Compound	Symmetry	Method	Mean interband ε2 from 800 to 2500 nm
Pd3Au2Zn2	R-3m	DFT-r2SCAN	30
Y6ZnTe3S2	C2/m	r2SCAN+rVV10	17
Bi5Cu4S10	C2/m	DFT-r2SCAN	1.7
NiPSe	Pmn21	DFT-r2SCAN	23
Ca2Ni3AlAs4	P-4m2	DFT-r2SCAN	16
V2Ni9Pt	P4/mmm	DFT-r2SCAN	79
Nb6CoAs2	P-62m	DFT-r2SCAN	51
Y3Sc3ReTe2	P-62m	DFT-r2SCAN	29
Sc2VCo3	P6_3/mmc	DFT-r2SCAN	42
MoCo3Ga2	P4/mmm	DFT-r2SCAN	38
Sc3C2Sb	P63/mmc	DFT-r2SCAN	12
La3NiIn5	P-62m	DFT-r2SCAN	33
LaRh3GaB	Cmcm	DFT-r2SCAN	38
Y8As3PTe3	R-3m	r2SCAN+rVV10	12
YHf2NiCu2Al3	Amm2	DFT-r2SCAN	34
WMoMn2P4	P-6m2	DFT-r2SCAN	31